First-principles data

When holes in α-Bi2Se3 is calculated with r2SCAN + SOC (remark: The undoped crystal's own electrons and holes change the coefficient by 10 μV/K or more up to 10¹⁸ per cm³ at 300 K, up to 10¹⁹ at 600 K and up to 10²⁰ at 900 K, and the second set's often at heavier doping and lower temperature too. Those values, of which some even have their sign reversed, hang on the gap, and on giving electrons and holes the same relaxation time. r2SCAN usually makes a gap too narrow. HSE06 gives these bands a gap of 0.09 eV), the Seebeck coefficient at 900 K (doping 1e+20 per cm³) is 246 μV/K and the Seebeck coefficient at 900 K (doping 1e+21 per cm³) is 145 μV/K.
When Zn4Pt2Ba (P42/mnm, #136) is calculated with DFT (r2SCAN), the states at Fermi level with spin-orbit coupling is 0.26 per eV per atom.
We ran DFT (PBEsol) on WNi7 (P-6m2) and found that its density of states within about 0.2 eV of the Fermi level is 0.982 states/eV per atom.
We ran r2SCAN+rVV10 on Ca3Zn2Bi4 (C2/m) and found that its electrons per atom (filled shells, Zn 3d) is 10, its band centre from the Fermi level (filled shells, Zn 3d) is -7.44 eV, its electrons per atom (filled shells, Bi 6s) is 1.9, its band centre from the Fermi level (filled shells, Bi 6s) is -10.93 eV, its electrons per atom (filled shells, Bi 6p) is 4.4 and its band centre from the Fermi level (filled shells, Bi 6p) is -2.30 eV.
We ran r2SCAN+U on Mn2PbO6 (P-31m, #162) and found that its density is 7.11 g/cm³ and its energy above competing phases is -30 meV/atom.
When GeRuS (Pmn21, #31) (at 600 K) is calculated with DFT (r2SCAN), the frequency below which heat is carried in 100 nm grains (50%) is 90 cm-1 and the frequency below which heat is carried in 100 nm grains (90%) is 134 cm-1.
When TaTlS3 (Pnma, #62) is calculated with DFT (PBEsol), the formation energy is -0.80 eV/atom.
We ran hybrid DFT (HSE06) on P on Y's site in cubic Y2O3 (Ia-3) (site 24d at 0.28 0 0.25) (remark: further charges may be stable) and found that its transition level above valence band (+2/0) is 3.78 eV and its transition level below conduction band (+2/0) is 1.88 eV.
We ran DFT (r2SCAN) on the 193Ir Mössbauer spectrum of SrNiIrSn2 (I-4m2) and found that its isomer shift against Ir metal (Ir) is -0.46 mm/s.
We ran r2SCAN + SOC on holes in defect chalcopyrite CdIn2Te4 (I-4) and found that its highest power factor over relaxation time (with a coefficient of at least 100 microvolt per K, 300 K) is 6.0 ×10¹⁰ W/(m K² s).
We ran evGW0@r2SCAN on Ga2Al2As3Sb (R3m) (on the lattice of Ga2Al2P3Sb) and found that its calculated band gap is 1.37 eV.
We ran DFT (r2SCAN) on Ru5Ca2B4 (Fmmm, #69) and found that its plasma frequency is 2.88 eV, its rms Fermi velocity is 2.88 ×10⁵ m/s, its resistivity times mean free path is 18.5 ×10⁻¹⁶ Ω m², its lowest plasma frequency is 1.73 eV, its highest plasma frequency is 3.60 eV and its resistivity times mean free path along best axis is 12.4 ×10⁻¹⁶ Ω m².
We ran DFT (r2SCAN) on Sb2InSn (Cmmm, #65) and found that its formation energy is -0.02 eV/atom.
We ran SevenNet-l3i5 (machine-learned potential) on AlCa3N (Pm-3m, #221) (remark: without LO-TO splitting) and found that its highest zone-center phonon frequency is 340 cm-1.
We ran r2SCAN+rVV10 on AuAgSb4 (P21/c, #14) and found that its field gradient Vzz (Ag) is 0.55 ×10²¹ V/m².
We ran DFT (r2SCAN) on Mo5Nb5Si6 (Cm, #8) and found that its resistivity times mean free path along worst axis is 26.6 ×10⁻¹⁶ Ω m².